| Formula | Symmetry | Method | Result |
|---|---|---|---|
| K2CoNiO4 | P-3m1 | PBE | unit cell volume (8 atoms) 93.53 Å³ |
| NbO6Zr2 | P-3m1 | r2SCAN | unit cell volume 96.84 Å³; number of formula units Z 1 |
| BaHf4Se8 | R-3m | r2SCAN | volume of the unit cell (hexagonal axes, Z = 3) 1159 Å³; volume per atom 29.73 Å³ |
| SiBO3F | R3 | r2SCAN | cell volume (hexagonal axes) 1503 Å³; number of formula units Z 9 |